TaNbRu (#42); PBEsol+DMFT; electronic specific heat coefficient C_el/T 8.631 mJ/(mol K²)
HfGeS (#129); DFT (r2SCAN); E_above_hull 0.0 meV/atom; cohesive energy per atom 5.58 eV atom⁻¹; DOS at E_F 0.13 per eV per atom; bare linear specific-heat coefficient γ_b 0.90 mJ/(mol K²); mass density 9.02 g/cm^3; E_form (SOC) -1.180 eV atom⁻¹; vs experiment: density = 9.09 g/cm³ (tetragonal, X-ray density)